Calculated properties

MnWO4 (P2/c)
functional: BLYP
volume of the unit cell (12 atoms): 144.4 Å³

PbI2 (P42/mnm)
functional: GGA-PBE
volume of the conventional unit cell (Z = 2): 288.0 Å³

MnCo4Ni4 (I4/mmm)
functional: MACE-MPA-0 (machine-learned potential)
conventional cell volume: 201.4 Å³
number of formula units Z: 2

LiAgHgSnS3Te (Cc)
functional: r²SCAN
volume of the unit cell (32 atoms): 828.5 Å³

Ac3Ir (P-6m2)
functional: r²SCAN
unit cell volume (4 atoms): 155.3 Å³

Hg2Mg4S3Se3 (P3m1)
functional: LDA
cell volume (12 atoms): 293.4 Å³

Rb3KLi2Bi2 (P3m1)
functional: r2SCAN+rVV10
cell volume V: 305.8 Å³
number of atoms in the cell: 8
volume per atom: 38.22 Å³

LiBCl4 (I-4)
functional: GGA-PBEsol
unit cell volume: 277.9 Å³
number of atoms in the cell: 12

VCrW (Fmm2)
functional: SevenNet-0 (machine-learned potential)
volume of the unit cell (Z = 4): 163.4 Å³

Ti7F27 (P1)
functional: r2SCAN+U+rVV10
unit cell volume (34 atoms): 520.5 Å³

CuAuBiSn2 (P3m1)
functional: PET-OMat-S (machine-learned potential)
unit-cell volume (5 atoms): 122.6 Å³
volume per atom: 24.51 Å³

ordered HfSi0.75Ge0.25 (Pmm2)
functional: MS-B86bl
volume of the conventional unit cell (8 atoms): 160.5 Å³
volume per atom: 20.07 Å³

MnFeSiO4 (P21)
functional: r2SCAN+U
unit cell volume: 299.6 Å³
number of atoms in the cell: 28

Mn2Ni4Zn3 (C2/m)
functional: PET-OMat-S (machine-learned potential)
unit cell volume (18 atoms): 219.5 Å³

K2AsF5 (I4mm)
functional: PET-MAD-S 1.6 (machine-learned potential)
volume of the conventional unit cell (Z = 2): 267.1 Å³

MnI2 (R-3m)
functional: r2SCAN+rVV10
unit cell volume (hexagonal axes, 9 atoms): 301.0 Å³

Al4P3Sb (P-4m2)
functional: GFN1-xTB (tight binding)
unit cell volume: 177.8 Å³
number of formula units Z: 1

Bi2TiAlO6 (I4/m)
functional: LDA
unit cell volume: 222.0 Å³
number of atoms in the cell: 20
volume per atom: 11.10 Å³

ordered In0.5Ga1.5O3 (C2/c)
functional: r²SCAN
volume of the unit cell (40 atoms): 455.6 Å³
volume per atom: 11.39 Å³

Rb5I4Cl (Immm)
functional: r2SCAN+rVV10
unit cell volume: 917.0 Å³
number of atoms in the cell: 20
volume per atom: 45.85 Å³

Ti4Au2SiC2 (R3m)
functional: r²SCAN
cell volume V (hexagonal axes, Z = 3): 374.8 Å³

Ta5Cu (C2/m)
functional: HSE06
unit cell volume (12 atoms): 209.2 Å³

La3NiIr2 (Cmcm)
functional: r²SCAN
cell volume V: 569.8 Å³
number of atoms in the cell: 24

AlB2-type BaGa2 (P6/mmm)
functional: rev-vdW-DF2
unit cell volume: 85.60 Å³
number of formula units Z: 1

TiTaRu2 (P4/mmm)
functional: GGA-PBE
unit-cell volume (4 atoms): 61.08 Å³
volume per atom: 15.27 Å³

SnPbGe2 (P-4m2)
functional: GGA-PBEsol
unit-cell volume: 120.1 Å³
number of atoms in the cell: 4
volume per atom: 30.04 Å³

CsSc3Zr2N6 (P63/mmc)
functional: r²SCAN
unit cell volume (Z = 2): 323.0 Å³
volume per atom: 13.46 Å³

Cd2CrOsO6 (R3)
functional: r²SCAN
volume of the conventional unit cell (hexagonal axes): 360.9 Å³
number of atoms in the cell: 30

FePtO3 (R-3)
functional: MACE-MPA-0 (machine-learned potential)
remark: not the ground state
unit cell volume (hexagonal axes): 347.3 Å³
number of atoms in the cell: 30
volume per atom: 11.58 Å³

CaPb4Te5 (I4/m)
functional: PET-OMat-S (machine-learned potential)
volume of the conventional unit cell (Z = 2): 700.1 Å³
volume per atom: 35.00 Å³

ordered SrS0.5Se0.5 (R-3m)
functional: PBEsol+D3(BJ)
unit cell volume (hexagonal axes, 12 atoms): 326.2 Å³
volume per atom: 27.18 Å³

Ge3Si (P-4m2)
functional: MS2
unit cell volume: 88.29 Å³
number of formula units Z: 1